Simulation summary

## Ba$_3$SrTe$_2$Se$_2$ (R$\bar{3}$m), (01$\bar{1}$8) slab
the study of adsorption in HSE06+D4 (starting from r²SCAN+rVV10's structures) results
S* adsorption energy ΔE$_{ads}$ (hybrid DFT, HSE06+D4): 0.12 eV